Q: What does DFT-r2SCAN give for Rb$_3$Ag(PO$_4$)$_2$ in P-1?
A: The net magnetic moment μ is 0.00 μ_B/atom.

Q: What does HSE06+D3 give for Li2MgGeTe4 in I-4?
A: The net magnetic moment μ is 0.00 μ_B/atom.

Task: estimate the BEEF-vdW result for CoAl$_2$ in Fddd (on the lattice of CoCd2).
Answer: net magnetic moment μ 0.16 μ_B/atom

Task: estimate the r2SCAN+U result for CaCu$_3$Fe$_2$Sb$_2$O$_{12}$ in Pn-3.
Answer: net magnetic moment μ 0.35 μ_B/atom

Q: What does HISS give for CaMnF6 in R-3?
A: The net magnetic moment μ is 0.38 μ_B/atom.

Task: estimate the DFT-r2SCAN result for Sr8Ga3 in P-1.
Answer: net magnetic moment μ 0.00 μ_B/atom

Task: estimate the DFT-r2SCAN result for Cr5SnS8 in Cm.
Answer: net magnetic moment μ 0.00 μ_B/atom

Task: estimate the DFT-r2SCAN result for tellurium(II) iodide in Pnnm.
Answer: net magnetic moment μ 0.00 μ_B/atom

Q: What does r2SCAN+rVV10 give for Ba5P9 in Fdd2?
A: The net magnetic moment μ is 0.00 μ_B/atom.

Q: What does DFT-r2SCAN give for Zr$_4$Co$_7$Si$_6$ in Im-3m?
A: The net magnetic moment μ is 0.05 μ_B/atom.

Q: What does DFT-r2SCAN give for BaNiC in P3 (remark: the magnetic order is undecided)?
A: The net magnetic moment μ is 0.14 μ_B/atom.

Task: estimate the DFT-HSE06 result for B2 NiMn in Pm-3m.
Answer: net magnetic moment μ 2.50 μ_B/atom

Task: estimate the DFT-PBEsol result for FeRh2In in P4/mmm (-3% uniaxial strain along [100]).
Answer: net magnetic moment μ 1.06 μ_B/atom

Task: estimate the DFT-r2SCAN result for beryllium monoxide in F-43m.
Answer: net magnetic moment μ 0.00 μ_B/atom

Task: estimate the r2SCAN+rVV10 result for Ba$_5$RhP in P2$_1$/m.
Answer: net magnetic moment μ 0.00 μ_B/atom

Task: estimate the DFT-r2SCAN result for Ba$_2$As in R-3m (remark: the magnetic order is undecided).
Answer: net magnetic moment μ 0.29 μ_B/atom